Computed values

- Cs2IrCl4I2 in I4/mmm: r2SCAN total spin moment per formula unit 1.00 μB
- Mn2P in P4/nmm: r2SCAN magnetic moment 0.00 μB/formula unit
- Li5InO4 in C2: r2SCAN magnetic moment 0.00 μB/formula unit
- CrMnFe4As2 in P4/nmm: r2SCAN (remark: the magnetic order is undecided) total spin moment 6.53 μB per formula unit
- VAlO3 in R-3: PBEsol+SOC (remark: other calculations of this phase find no net moment) net moment per formula unit 2.0 μB
- Ba4Tm6O13 in Iba2: r2SCAN (remark: 4f moments left out) total magnetic moment 0.00 μB/formula unit
- GaAsO4 in Imma: r2SCAN+rVV10 total spin moment per formula unit 0.00 μB
- CoRuPd2Si2 in P-4m2: WC (remark: another spin order may be lower) total spin moment per formula unit 1.64 μB
- Fe2Pd3Au in P4/mmm: TASK total spin moment 7.44 μB/formula unit
- URh2B2C in I4/mmm: r2SCAN (remark: the magnetic order is undecided) magnetic moment per formula unit 0.00 μB
- CsZnPO4 in Pnma: r2SCAN net magnetic moment 0.00 μB per formula unit
- Co2AgNi6Cu6 in Fmm2: PBEsol (remark: another spin order may be lower) total magnetic moment 6.19 μB per formula unit
- Na2UZr2Se6 in C2/m: r2SCAN+rVV10 magnetic moment 0.00 μB/formula unit
- Nd2S2Te in I4/mmm: PBEsol (remark: another spin order may be lower) net magnetic moment 6.0 μB per formula unit
- MnIr3Zn2 in Cmmm: r2SCAN total spin moment 0.00 μB per formula unit
- MgMoN2 in P6_3/mmc: rev-vdW-DF2 net moment 0.00 μB/formula unit
- MnCo5Ga6 in Immm: r2SCAN net moment 0.00 μB/formula unit
- Pt3Sb4Te2 in P31m: r2SCAN+rVV10 total magnetic moment 0.00 μB per formula unit
- WOsB2 in P-6m2: r2SCAN total spin moment 0.00 μB/formula unit
- Ca17PbO18 in P4/mmm: HSE06 magnetic moment 0.00 μB/formula unit
- TiNb3Al8 in P4/mmm: r2SCAN (remark: the magnetic order is undecided) total spin moment 0.04 μB per formula unit
- AgMgAlS3 in Cc: r2SCAN+rVV10 total magnetic moment per formula unit 0.00 μB
- K3Ag2Te2Cl in R-3m: r2SCAN+rVV10 magnetic moment 0.00 μB per formula unit
- SrO in P6_3/mmc: r2SCAN+rVV10 net moment 0.00 μB/formula unit
- La9AlSn2 in P4/mmm: r2SCAN net magnetic moment 1.66 μB per formula unit
- Ca2AlSi2 in P4/mbm: r2SCAN magnetic moment 0.00 μB per formula unit
- GaSiAs in Imm2: r2SCAN+rVV10 magnetic moment 0.00 μB/formula unit
- WCo3 in P-6m2: PBEsol (remark: other calculations of this phase find no net moment) net magnetisation per formula unit 3.69 μB
- Ca3BiVO7 in I4mm: AM05 (remark: another spin order may be lower) magnetic moment per formula unit 0.65 μB
- Rb6W2O9 in I4/m: r2SCAN total spin moment 0.00 μB per formula unit
- CoPdNi4 in P3m1: HSE06 (remark: another spin order may be lower) magnetic moment per formula unit 5.97 μB
- La15InMo8O48 in Cm: HSE06 total spin moment 0.00 μB per formula unit